crystal & space group & method & ∫σ_DMFT(ω)dω/∫σ_band(ω)dω for ħω below 0.5 eV [%] & DMFT luminous transmittance of a 10 nm thick film [%] & fraction of incident solar energy absorbed by the flat metal surface in DMFT [%] & optical absorption coefficient α at λ = 633 nm (DMFT) [per μm] & R(633 nm) from DMFT [%] & calculated paramagnetic-state gap in the dynamical mean-field theory calculation of optical properties [eV] \\
\hline
Sr3Ti3O8 & #51 & r²SCAN+DMFT at 600 K with no U on the anions & 57 & 83 & 83 & 10.7 & 12 & 0.0 \\